First-principles data

r2SCAN+U predicts that MoP2O7 (Pa-3) has a hydrostatic pressure coefficient of the energy gap of 17.5 meV/GPa, a calculated volumetric deformation potential of the energy gap of -2.09 eV, a calculated volume deformation potential of the minimum direct band gap of -2.75 eV, a log-log slope of magnetic moment versus volume of 0.06 and a bulk modulus under hydrostatic loading of 119 GPa. EAM (force field) predicts that MgAg2Cu (No. 139) (+1.2% isotropic strain within the (110) plane) has a V/N of 17.3 Å³/atom.